Computed values

Crystal  Symmetry  Functional  Remark  Result
Ti3SiO8  C2/m  SevenNet-0 (machine-learned potential)  -  cell volume 239.6 Å³; number of formula units Z 2; volume per atom 9.984 Å³
ZrHf2Sr3O9  P4/mmm  GGA-PBEsol  -  cell volume (15 atoms) 208.0 Å³
IrZr3  I-42m  r2SCAN meta-GGA  -  cell volume (Z = 8) 663.8 Å³; volume per atom 20.74 Å³
Mg3Ga3Si2TaO14  P321  r2SCAN meta-GGA  -  cell volume (Z = 1) 253.5 Å³; volume per atom 11.02 Å³
InAuHf  F-43m  GGA-PBE  -  cell volume (Z = 4) 272.0 Å³
Al6RhIrNb4  P-3m1  r2SCAN meta-GGA  -  cell volume (Z = 1) 184.8 Å³
InNi2La  R-3m  SevenNet-0 (machine-learned potential)  -  cell volume (hexagonal axes, Z = 3) 242.7 Å³; volume per atom 20.23 Å³
V3NbTa2C3  P3m1  r2SCAN meta-GGA  -  cell volume (Z = 1) 111.6 Å³; volume per atom 12.40 Å³
CaSbS2F  P4/nmm  SCAN+rVV10  doubtful: the cell isn't fully relaxed  cell volume 201.2 Å³; number of formula units Z 2
Ge5S3Te2  I4/mmm  SevenNet-0 (machine-learned potential)  -  cell volume 467.5 Å³; number of formula units Z 2; volume per atom 23.37 Å³
NbVC  Pnma  r2SCAN meta-GGA  -  cell volume 150.2 Å³; number of atoms in the cell 12
AgGaNb2S5  Pmmm  r²SCAN+rVV10  -  cell volume (Z = 1) 167.3 Å³
V6Ba10O25  P-6  r2SCAN meta-GGA  -  cell volume 749.1 Å³; number of formula units Z 1; volume per atom 18.27 Å³
Sc5C2  P6_3/mmc  r2SCAN meta-GGA  -  cell volume 262.6 Å³; number of atoms in the cell 14
Cu3AgHg2Sn2S4Se4  P1  PET-OMAD-S (machine-learned potential)  -  cell volume 367.9 Å³; number of atoms in the cell 16; volume per atom 23.00 Å³
Hg4CdS3Te2  Imm2  PET-OMAD-S (machine-learned potential)  -  cell volume 574.7 Å³; number of formula units Z 2; volume per atom 28.74 Å³
trigonal Te  P3221  GGA-PBE  -  cell volume (3 atoms) 105.2 Å³; volume per atom 35.05 Å³
CoCu2GeSe4  I-42m  r2SCAN meta-GGA  -  cell volume 341.6 Å³; number of atoms in the cell 16
Ga2TeSe  P-3m1  vdW-DF-cx  -  cell volume 218.2 Å³; number of formula units Z 2
MoPbF6  Fm-3m  PET-OMat-S (machine-learned potential)  -  cell volume (32 atoms) 711.8 Å³
KPb6MoS24  Pm  r²SCAN+rVV10  -  cell volume (32 atoms) 822.4 Å³
Ti2TaNbCu4  P4/mmm  GGA-PBEsol  -  cell volume 114.5 Å³; number of formula units Z 1
Ga2In2N3As  R3m  GGA-PBEsol  -  cell volume (hexagonal axes, 24 atoms) 381.1 Å³; volume per atom 15.88 Å³
MgSiO3  C2/m  PET-MAD-S 1.6 (machine-learned potential)  -  cell volume (20 atoms) 199.2 Å³
HgKSb  P6_3/mmc  HSEsol  -  cell volume (Z = 2) 203.2 Å³
Ni8CoY3  R-3m  r2SCAN meta-GGA  -  cell volume (hexagonal axes, 36 atoms) 509.8 Å³
InAl2Ga3Te3Se3  Cm  r²SCAN+D3(BJ)  -  cell volume (24 atoms) 691.2 Å³; volume per atom 28.80 Å³
Cu3RhNi4  P2/c  r2SCAN meta-GGA  -  cell volume (Z = 2) 181.6 Å³
NbVW2  Cm  GGA-PBE  -  cell volume 508.8 Å³; number of atoms in the cell 32; volume per atom 15.90 Å³
InCsCl2  Cmcm  PET-MAD-S 1.6 (machine-learned potential)  -  cell volume (Z = 4) 569.9 Å³
CV2  P-3m1  MS0  -  cell volume 32.12 Å³; number of formula units Z 1; volume per atom 10.71 Å³
In2Mg3Si3  Immm  SG4  -  cell volume 308.2 Å³; number of formula units Z 2